DFT results

Task: estimate the r2SCAN meta-GGA result for Ti8Mo2Os (C2/m).
Answer: conventional cell volume (22 atoms) 355.7 Å³

Q: What does DFT (PBE) give for CaSnF4 (R-3m)?
A: The cell volume V (hexagonal axes) is 283.6 Å³ and the number of atoms in the cell is 18.

Q: What does HSE06 hybrid DFT give for Heusler AuAgZn2?
A: The unit cell volume (16 atoms) is 253.1 Å³.

Task: estimate the rev-vdW-DF2 result for ZnSe (R-3m).
Answer: unit cell volume (hexagonal axes, 12 atoms) 303.0 Å³ and volume per atom 25.25 Å³